crystal & symmetry & functional & result \\
\hline
Y4CI5 & C2/m & r²SCAN+D4 & cell volume V (20 atoms) 616.8 Å³; volume per atom 30.84 Å³ \\
SnPd6GeSb & P-6 & r2SCAN & conventional cell volume (9 atoms) 148.5 Å³; volume per atom 16.50 Å³ \\